{"formula": "BaGa3Pt", "sg": "I4mm", "xc": "LDA", "cell volume V (Z = 2) [Å³]": 208.1}
{"formula": "Mo2PtRh", "sg": "Cmmm", "xc": "GGA-PBEsol", "unit cell volume [Å³]": 116.6, "number of formula units Z": 2}
{"formula": "TiNbO4", "sg": "C2/m", "xc": "r²SCAN+U", "unit cell volume (Z = 4) [Å³]": 315.4, "volume per atom [Å³]": 13.14}
{"formula": "FeSi-type RuSi", "sg": "P213", "xc": "HSE06", "unit cell volume (8 atoms) [Å³]": 102.7}